First-principles data

With r2SCAN+rVV10, we obtain for C8H9NO3 in P-1 an elastic constant C24 of -0.6 GPa, an elastic constant C25 of 4.6 GPa, an elastic constant C26 of -3.7 GPa, an elastic constant C34 of -2.2 GPa, an elastic constant C35 of -9.4 GPa and an elastic constant C36 of 3.3 GPa.

Calculations on amorphous SiSrON (32.5 at.% Si, 11.4 at.% Sr, 15.1 at.% O and 40.9 at.% N) with r2SCAN+rVV10 (remark: a learned potential made the glass) yield a ρ of 3.444 g/cm^3, a Young's modulus of elasticity of 133 GPa, an average cation coordination number of 4.69, a mean bond length of 2.075 angstrom and a formation energy relative to the pure elements of -1.70 eV atom⁻¹.

With r2SCAN+rVV10, we obtain for IrSe2F in R3m (600 K) an upper cut-off frequency enclosing 50% of the integrated spectral thermal conductivity κ(ω) for 100 nm grains of 59 1/cm and an upper cut-off frequency enclosing 90% of the integrated spectral thermal conductivity κ(ω) for 100 nm grains of 147 1/cm.

Calculations on a MgPdF6 (0001) [R-3]/WSe2 (0001) [P63/mmc] stack with r2SCAN+rVV10 with HSE06 band edges yield a valence band step from WSe2 to MgPdF6 of -3.62 eV and a conduction band step from WSe2 to MgPdF6 of -0.797 eV.

Calculations on Er (0001) [P63/mmc] covered by MoSi2 (001) [I4/mmm] with r2SCAN+rVV10 yield an ideal work of separation of 4.25 J/m^2, a shortest nearest-neighbour distance across the interface of 2.77 angstrom and a ΔΦ (MoSi2 relative to Er) of 1.26 eV.

With hybrid DFT (HSE06), we obtain for La8NTe3S3 in R-3m a calculated electronic band gap of 0.00 eV.

With LC-ωPBE, we obtain for Ga6P2AsSb3 in P3m1 (+1.2% uniaxial strain parallel to [0001]) a calculated lowest direct band-gap energy E_dir of 4.408 eV.

With hybrid DFT (HSE06), we obtain for C16H16N2O2S2 in C2/c a calculated direct band gap of 4.83 eV and a calculated E_g (with SOC) of 4.81 eV.